Crystal	Space group	Method	Result
HfGe3O8	P-42m	PBEsol	unit cell volume (Z = 1) 119.1 Å³
Ti2NbHfC4	Cmmm	r2SCAN+SOC	unit cell volume 176.7 Å³; number of atoms in the cell 16